orthorhombic ZnAsP (space group #24) | DFT-HSE06 | theoretical band gap 1.24 eV
tetragonal lithium barium tin sulfide Li₂BaSnS₄ (space group #121) | r2SCAN, of the electrons alone, at long wavelengths | refractive index 2.138 | refractive index anisotropy (Δn) 0.005
rhombohedral magnesium lead selenide MgPbSe₂ (space group #166) | DFT-PBEsol | density ρ 6.652 g/cm³ | mean nearest-neighbour distance 2.836 angstrom | unit-cell parameter a 4.073 angstrom | unit cell dimension c 20.30 angstrom | mean bond length between the Pb site and its 6 nearest neighbours 3.036 angstrom
rhombohedral silver tantalate (space group #167) | DFT-r2SCAN | electron density-of-states effective mass 1.81 mₑ | minimum directional electron effective mass 0.47 mₑ | effective electron mass m_n* in the direction of largest mass 0.52 mₑ | energy of the next band above the CBM at the same k-point, relative to the CBM 2.00 eV | DOS effective mass m_d* for holes 8.05 mₑ | hole effective mass in the lightest direction 2.33 mₑ